Simulation summary

Compound  Symmetry  System  Functional  Remark  Result
HgGaAlSiAs4  I-4  temperature: 300, grain: 50  Boltzmann equation in r2SCAN+rVV10  -  mean κ_lat at T = 300 K obtained by solving the phonon Boltzmann equation with r2SCAN force constants 6.95 W/m-K; lattice thermal conductivity along the least conductive direction at 300 K (BTE, r2SCAN) 6.53 W/m-K; κph anisotropy ratio (max/min, 300 K, r2SCAN-BTE) 1.10; mean phonon Γ/ω at 300 K (r2SCAN BTE) 0.86 %; proportion of κL due to wave-like phonon tunnelling at 300 K (Boltzmann equation, r2SCAN) 1.01 %; direction-averaged lattice thermal conductivity κL for 50 nm grains at 300 K from dispersion-corrected r2SCAN 2.7 W/m-K
Rb2PtH4  P42/mnm  conduction electrons  r2SCAN + SOC  -  S at carrier concentration 1e+18 cm⁻³ and T = 300 K -620 uV/K; S at carrier concentration 1e+19 cm⁻³ and T = 300 K -422 uV/K; S at carrier concentration 1e+20 cm⁻³ and T = 300 K -233 uV/K; S at carrier concentration 1e+21 cm⁻³ and T = 300 K -80 uV/K
Hf2TiO6  Pbcn  -  r²SCAN  -  calculated smallest direct band-gap energy Eg,dir 3.84 eV
Sc2HfRh3  Cmmm  -  r²SCAN  -  abs(CQ) for Hf 228 MHz; highest pure quadrupole resonance frequency of hafnium 48.8 MHz
Ca2N  R-3m  -  BLYP  -  polycrystalline shear modulus G 14.0 GPa; E (polycrystalline average) 36.7 GPa; isotropic Poisson ratio ν 0.314; C11 97.7 GPa; C12 27.4 GPa; C13 4.8 GPa
Fm-3m Ni(111) on F-43m BP(111)B  -  -  r2SCAN+rVV10 with HSE06 band edges  this method failed a lab check: a barrier's change between two metals on one substrate  n-SBH 0.92 eV; p-SBH 1.03 eV
Li2NbO3  C2/m  (010) face, film thickness 8.8 Å  GGA-PBEsol  -  surface ionization potential 4.13 eV
hexagonal Laves phase YOs2  -  (0001) face, terminated by Os over Y  r²SCAN  -  work function 3.10 eV
Ba2DyTaO6  Fm-3m  -  r²SCAN  -  electron band mass 0.65 mₑ
InAs0.625P0.375/GaSb on GaSb(001)  -  -  HSE06 + SOC  -  CBO (GaSb − InAs0.625P0.375) 0.702 eV; VBO (InAs0.625P0.375 − GaSb) -0.630 eV; calculated band gap of InAs0.625P0.375 0.517 eV; calculated band gap of GaSb 0.589 eV
ordered Nb0.5Ta0.5Mo2  Cmmm  -  GGA-PBEsol  -  formation energy from the elements -0.14 eV/atom
HfTi3Mn8  P3m1  -  r²SCAN  -  electronic DOS at the Fermi energy 0.54 per eV per atom
AgCd2AlO4  I-42m  Al vacancy, in equilibrium with the phases into which the crystal would decompose  r2SCAN with HSE06 band edges  -  E_f(q = 0, EF = E_VBM) 4.78 eV
Hf4ZrTiN2  Cmmm  m/n superlattice, m = 2, n = 2  GGA-PBEsol  -  calculated E_gap 0.00 eV
CsPbAs  R3m  -  r2SCAN+rVV10 shifted to the HSE06 gap  -  calculated absorption onset energy minus bandgap 0.19 eV; direct absorption edge (α = 10 μm⁻¹) 1.67 eV; α_direct at λ = 589 nm 18 per μm; ideal solar cell efficiency η (thickness L = 0.5 μm, direct absorption) 21.9 %
MgRu2Sb  Fm-3m  -  r²SCAN  -  V/N 15.3 Å^3/atom